With r²SCAN, we obtain for Fe78Co12P10 metallic glass (remark: a learned potential made the glass; some cells are partly ordered) a vibrational entropy (300 K) of 3.48 k_B per atom and a ZPE of 38.2 meV atom⁻¹.